DFT results

With r²SCAN+rVV10, we obtain for the C6H6CdN10O2S(010) surface (P-1, No. 2) (top layer H, then half a plane of H and O) an outward relaxation of surface H atoms relative to the slab center of -0.03 Å.

With r2SCAN, we obtain for the (013) surface of Na2Pd3O4 (Immm) (ending in NaO over Pd) an outward relaxation of surface Na atoms relative to the slab center of -0.08 Å and an outward relaxation of surface O atoms relative to the slab center of -0.28 Å.

Calculations on the wurtz-stannite Cu2HgSiSe4(110) surface (top layer HgSe, then CuSe) with r2SCAN yield an outward relaxation of surface Hg atoms relative to the slab center of -0.59 Å and an outward relaxation of surface Se atoms relative to the slab center of 0.04 Å.

With r2SCAN, we obtain for the PrOs4B4(100) surface (P42/n, No. 86) (top layer half a plane of Pr, then Os) an outward relaxation of surface Pr atoms relative to the slab center of -0.23 Å.

With r²SCAN+rVV10, we obtain for the YPSe3S(001) surface (P-1, No. 2) (top layer Se, then SeS) an outward relaxation of surface Se atoms relative to the slab center of 0.02 Å.

With r²SCAN+U, we obtain for the (100) surface of BaTm2CoO5 (Pnma) (ending in 2 O over Tm) an outward relaxation of surface O atoms relative to the slab center of -0.12 Å.

With r2SCAN, we obtain for the (001) face of CaNi2O3(O2) (Pmmn, No. 59) (top layer 2 O, then Ca and O) an outward relaxation of surface O atoms relative to the slab center of 0.05 Å.

With r2SCAN, we obtain for the Sr2Mg(BO3)2(20-1) surface (C2/m, No. 12) (top layer O (out of BO), then B (out of BO) and Sr) an outward relaxation of surface O atoms relative to the slab center of -0.52 Å.

With r2SCAN, we obtain for the Ta4NiP(001) surface (P4/mcc, No. 124) (top layer half a plane of NiP, then 4 Ta) an outward relaxation of surface Ni atoms relative to the slab center of -0.02 Å and an outward relaxation of surface P atoms relative to the slab center of -0.09 Å.

With r2SCAN, we obtain for the Cu2ZrF8(011) surface (I222, No. 23) (top layer F, then CuF) an outward relaxation of surface F atoms relative to the slab center of -0.35 Å.

With r2SCAN, we obtain for the strontium copper borate(101) surface (I4/mcm, No. 140) (top layer O, then Cu) an outward relaxation of surface O atoms relative to the slab center of -0.57 Å.

With r²SCAN+rVV10, we obtain for the (110) surface of HoPo (Fm-3m) (ending in HoPo over HoPo) an outward relaxation of surface Ho atoms relative to the slab center of -0.28 Å and an outward relaxation of surface Po atoms relative to the slab center of 0.22 Å.

Calculations on the rubidium hexafluorozirconate(0001) surface (P-3m1, No. 164) (top layer Rb, then 3 F) with r2SCAN yield an outward relaxation of surface Rb atoms relative to the slab center of -0.19 Å.

With r²SCAN+rVV10, we obtain for the Ba3N(21-30) surface (P63/mcm, No. 193) (top layer Ba, then Ba, Ba and 2 N) an outward relaxation of surface Ba atoms relative to the slab center of -0.07 Å.

Calculations on the ordered Ba0.75Sr0.25F2(112) surface (I4/mmm, No. 139) (top layer F, then 3 F) with r2SCAN yield an outward relaxation of surface F atoms relative to the slab center of -0.13 Å.

Calculations on the YNiGe3(131) surface (Cmmm, No. 65) (top layer NiGe3, then 2 Y) with r2SCAN yield an outward relaxation of surface Ni atoms relative to the slab center of -0.36 Å.